## indium(III) telluride (In₂Te₃) [Cc]
r2SCAN and r2SCAN+rVV10 results
remark: signs depend on the cell's orientation
r33^ion: 9.06 pm/V
r13^ion: -5.60 pm/V
r11^ion: 2.79 pm/V
r51^ion: -0.84 pm/V
r53^ion: 1.48 pm/V
r23^ion: -1.27 pm/V

## Ca₂MgCrN₄ [Pmn2₁]
r2SCAN results
remark: signs depend on the cell's orientation
r33^ion: 1.24 pm/V
r23^ion: -0.08 pm/V
r51^ion: -0.20 pm/V
r42^ion: 0.34 pm/V
r13^ion: 0.21 pm/V

## barium hexafluorophosphate (Ba(PF₆)₂) [P-4m2]
r2SCAN and r2SCAN+rVV10 results
remark: signs depend on the cell's orientation
r51^ion: 1.92 pm/V
r13^ion: 0.87 pm/V

## BaGeB₂S₆ [P1]
r2SCAN results
remark: signs depend on the cell's orientation
r22^ion: -0.27 pm/V
r31^ion: 0.40 pm/V
r53^ion: 0.23 pm/V
r11^ion: -0.37 pm/V
r12^ion: 0.32 pm/V
r61^ion: 0.25 pm/V

## barium sulfite (BaSO₃) [Pm]
r2SCAN results
remark: signs depend on the cell's orientation
r11^ion: 1.12 pm/V
r62^ion: -1.03 pm/V
r31^ion: 0.86 pm/V
r53^ion: 0.76 pm/V
r21^ion: -0.55 pm/V
r13^ion: -0.30 pm/V

## CaY₄S₇ [Cm]
r2SCAN results
remark: signs depend on the cell's orientation
r13^ion: -2.53 pm/V
r33^ion: 2.43 pm/V
r53^ion: -2.05 pm/V
r23^ion: 1.49 pm/V
r51^ion: -1.11 pm/V
r11^ion: -1.18 pm/V

## ZnInAlTe₂Se₂ [P1]
r2SCAN and r2SCAN+rVV10 results
remark: signs depend on the cell's orientation
r63^ion: 1.07 pm/V
r52^ion: 0.16 pm/V
r41^ion: 0.19 pm/V
r11^ion: 0.32 pm/V
r53^ion: 0.40 pm/V
r42^ion: -0.02 pm/V

## MgHg3S4 [P-43m]
r2SCAN and r2SCAN+rVV10 results
remark: signs depend on the cell's orientation
r41^ion: -7.47 pm/V

## Sr₂ZnSnS₅ [Cmc2₁]
r2SCAN results
remark: signs depend on the cell's orientation
r13^ion: 0.47 pm/V
r23^ion: -0.26 pm/V
r51^ion: -0.10 pm/V
r42^ion: 0.64 pm/V
r33^ion: -1.63 pm/V

## Hf₃SiO₈ [I-42m]
r2SCAN results
remark: signs depend on the cell's orientation
r41^ion: -1.27 pm/V
r63^ion: -0.76 pm/V

## KTbGeS₄ [P2₁]
r2SCAN and r2SCAN+rVV10 results
remark: signs depend on the cell's orientation
r22^ion: -2.10 pm/V
r32^ion: 0.49 pm/V
r52^ion: -0.70 pm/V
r43^ion: 0.08 pm/V
r12^ion: 0.17 pm/V
r61^ion: -0.06 pm/V

## Cu2Al2SeS3 [C2]
r2SCAN results
remark: signs depend on the cell's orientation
r63^ion: 0.46 pm/V
r22^ion: -0.05 pm/V
r52^ion: 0.39 pm/V
r41^ion: 0.31 pm/V
r43^ion: 0.51 pm/V

## HfNiGe [F-43m]
r2SCAN results
remark: signs depend on the cell's orientation
r41^ion: -0.53 pm/V

## AgCuAl₂Te₄ [I-42m]
r2SCAN and r2SCAN+rVV10 results
remark: signs depend on the cell's orientation
r63^ion: -0.10 pm/V
r41^ion: 0.00 pm/V

## Mg2ZnWN4 [I-42m]
r2SCAN results
remark: signs depend on the cell's orientation
r41^ion: 0.25 pm/V
r63^ion: -0.03 pm/V

## indium monosulfide (InS) [P-6m2]
r2SCAN and r2SCAN+rVV10 results
remark: signs depend on the cell's orientation
r22^ion: 0.22 pm/V

## gamma-lead tetragermanate
r2SCAN results
remark: signs depend on the cell's orientation
r22^ion: -4.48 pm/V
r61^ion: -3.35 pm/V
r12^ion: -2.73 pm/V
r63^ion: -1.32 pm/V
r52^ion: -1.31 pm/V
r41^ion: -0.96 pm/V

## Ag2SiS3 [Cc]
r2SCAN results
remark: signs depend on the cell's orientation
r11^ion: 3.35 pm/V
r21^ion: -1.59 pm/V
r62^ion: -0.98 pm/V
r51^ion: 1.59 pm/V
r42^ion: 0.89 pm/V
r23^ion: 0.55 pm/V

## TeSe₃O [P1]
r2SCAN and r2SCAN+rVV10 results
remark: signs depend on the cell's orientation
r11^ion: 7.71 pm/V
r32^ion: 9.17 pm/V
r42^ion: 10.6 pm/V
r22^ion: 4.99 pm/V
r43^ion: 2.45 pm/V
r62^ion: 2.24 pm/V